Simulation summary

Formula	Symmetry	Method	Result
BaCdAu2Zn	F222	BEEF-vdW	unit cell volume 525.7 Å³; number of formula units Z 4
SrNi4Sn2	I4/mcm	DFT (LDA)	unit cell volume 449.4 Å³; number of formula units Z 4
HfNb3Co8Al4	Pm-3m	SevenNet-l3i5 (machine-learned potential)	unit cell volume (Z = 1) 214.2 Å³
K9HC13O(OH)8	P-1	r²SCAN+rVV10	unit cell volume (Z = 2) 1002 Å³
Ba	Cmcm	MS1	unit cell volume 264.7 Å³; number of atoms in the cell 4
Ba2Pt2Zn	Immm	DFT-PBE	unit cell volume (10 atoms) 264.8 Å³
Sr4Pt4SiP3	R3	DFT-r2SCAN	unit cell volume (hexagonal axes) 795.2 Å³; number of formula units Z 3; volume per atom 22.09 Å³
Sc4CoPt2Zn	R-3m	DFT-r2SCAN	unit cell volume (hexagonal axes, Z = 3) 417.1 Å³